Formula	Space group	Method	Result
YbO2H2Cl	Pnma	r²SCAN+rVV10	effective density of states in the valence band at 300 K 1.2e+20 cm⁻³; splitting between the top valence band and the next same-spin band 0.02 eV
CoV5P6O24	P1	r²SCAN+U	effective density of states in the valence band at 300 K 6.2e+20 cm⁻³; splitting between the top valence band and the next same-spin band 0.20 eV; energy separation between the spin-up and spin-down valence-band maxima 0.92 eV
NiSnF6·6H2O	R-3	r²SCAN+U+rVV10	effective density of states in the valence band at 300 K 8.8e+20 cm⁻³; splitting between the top valence band and the next same-spin band 0.00 eV; energy separation between the spin-up and spin-down valence-band maxima 0.18 eV
Rb4Np3PuSe8	R-3m	r²SCAN+rVV10	effective density of states in the valence band at 300 K 3.3e+19 cm⁻³; splitting between the top valence band and the next same-spin band 0.12 eV; energy separation between the spin-up and spin-down valence-band maxima 1.78 eV